La3VSb5 (P63/mcm) by PBEsol → cell volume V (Z = 2) 474.0 Å³, volume per atom 26.33 Å³
RuAl5 (P-3m1) by PBEsol → cell volume V (Z = 1) 92.69 Å³, volume per atom 15.45 Å³
SrCaNI (P-3m1) by rev-vdW-DF2 → cell volume V (8 atoms) 195.9 Å³
Rb2LiYH6 (Fm-3m) by PBE → cell volume V (40 atoms) 678.8 Å³
Ag3Hg2In3Se8 (P-4) by LDA → cell volume V (Z = 1) 441.3 Å³
Sr2Pt3ZnGe4 (P-4m2) by MS1 → cell volume V (Z = 1) 195.2 Å³, volume per atom 19.52 Å³
Hf5Se4 (I4/m) by PET-OMat-S (machine-learned potential) → cell volume V (18 atoms) 383.6 Å³
Ag2HgBr4 (Fd-3m) by r2SCAN+rVV10 → cell volume V (56 atoms) 1583 Å³